Computed values

orthorhombic SrMgO2 in Pnma, no. 62 / DFT-PBEsol / unit cell volume (16 atoms): 209.6 Å³ / volume per atom: 13.10 Å³
tetragonal CoRhP in P4/nmm, no. 129 / DFT-r2SCAN / unit cell volume: 70.86 Å³ / number of atoms in the cell: 6
cubic Ca2FeH6 in Fm-3m, no. 225 / DFT-r2SCAN / unit cell volume (36 atoms): 341.6 Å³
tetragonal Mn2RuGa3 in P4/mmm, no. 123 / PET-OMat-S (machine-learned potential) (remark: doubtful: it relaxed to a cell whose proportions differ from the given one's by over 8%) / unit cell volume (Z = 1): 82.96 Å³
triclinic Hf2Nb2Se3STe4 in P1, no. 1 / rVV10 / unit cell volume (12 atoms): 319.0 Å³
orthorhombic InGaAlAs3 in Imm2, no. 44 / PET-OMAD-S+D3(BJ) (machine-learned potential) / unit cell volume: 285.4 Å³ / number of atoms in the cell: 12
Hf2IrAl3 in R-3m / SCAN / unit cell volume (hexagonal axes): 292.5 Å³ / number of formula units Z: 3
monoclinic Mn2Al2O7 in P2/m, no. 10 / DFT-r2SCAN / unit cell volume: 421.1 Å³ / number of formula units Z: 4
BaIn2Sb2 in R3m / r2SCAN+rVV10 / unit cell volume (hexagonal axes, Z = 3): 534.1 Å³ / volume per atom: 35.61 Å³
triclinic NaIn3Al4Se8 in P1, no. 1 / r2SCAN+rVV10 / unit cell volume (16 atoms): 403.0 Å³
rhombohedral KLi2Sb in R3m, no. 160 / B3LYP / unit cell volume (hexagonal axes, 12 atoms): 374.5 Å³
trigonal ScGe2GaTe5 in P3m1, no. 156 / DFT (LDA) / unit cell volume: 235.3 Å³ / number of atoms in the cell: 9 / volume per atom: 26.15 Å³
YBC4 in I41/amd / DFT-r2SCAN / unit cell volume: 240.0 Å³ / number of formula units Z: 4
tetragonal AgSb2As in P4mm, no. 99 / DFT-r2SCAN / unit cell volume: 97.24 Å³ / number of atoms in the cell: 4
simple cubic Bi in Pm-3m, no. 221 / r2SCAN+D3(BJ) / unit cell volume: 33.85 Å³ / number of atoms in the cell: 1 / volume per atom: 33.85 Å³
BaPd2Sn2 in P21/m / DFT-r2SCAN / unit cell volume (10 atoms): 245.2 Å³